Task: estimate the SCAN+rVV10 result for trigonal TaVSiC3 (space group #156).
Answer: volume of the conventional unit cell 70.89 Å³ and number of atoms in the cell 6

Q: What does SevenNet-l3i5 (machine-learned potential) give for L12 TiPd3 (space group #221)?
A: The volume of the conventional unit cell (Z = 1) is 60.67 Å³ and the volume per atom is 15.17 Å³.

Task: estimate the r2SCAN+rVV10 result for triclinic TlSe2F9 (space group #2).
Answer: unit cell volume (Z = 2) 364.1 Å³

Q: What does PET-OMAD-S (machine-learned potential) give for orthorhombic Zr5CN4 (space group #71)?
A: The unit cell volume (Z = 2) is 239.5 Å³ and the volume per atom is 11.97 Å³.

Task: estimate the r2SCAN+rVV10 result for orthorhombic Al2SnO4 (space group #40).
Answer: cell volume V 387.0 Å³ and number of formula units Z 4

Task: estimate the DFT (r2SCAN) result for rhombohedral MgZrN2 (space group #166).
Answer: volume of the conventional unit cell (hexagonal axes) 137.6 Å³ and number of formula units Z 3

Q: What does DFT-PBEsol give for orthorhombic Pt10Zn3Sn3 (space group #38)?
A: The volume of the unit cell (32 atoms) is 501.3 Å³.

Task: estimate the PET-MAD-S 1.6 (machine-learned potential) result for orthorhombic SnGe5 (space group #44).
Answer: cell volume V (Z = 2) 299.1 Å³

Task: estimate the DFT (r2SCAN) result for monoclinic AlPO4 (space group #14).
Answer: unit cell volume (24 atoms) 304.3 Å³

Q: What does PET-OMat-S (machine-learned potential) give for tetragonal BaAu2InSn (space group #119)?
A: The conventional cell volume is 272.5 Å³, the number of formula units Z is 2 and the volume per atom is 27.25 Å³.

Task: estimate the PET-OMAD-S (machine-learned potential) result for monoclinic Si2GeO6 (space group #5).
Answer: volume of the conventional unit cell 235.7 Å³, number of formula units Z 2 and volume per atom 13.10 Å³

Task: estimate the DFT (r2SCAN) result for orthorhombic NiGe.
Answer: unit-cell volume 106.2 Å³ and number of atoms in the cell 8